{"formula": "Pd5Te", "sg": "C2/m", "xc": "r2SCAN", "average volume of palladium atoms by Bader partitioning [Å3]": 15.8, "average volume of tellurium atoms by Bader partitioning [Å3]": 17.7}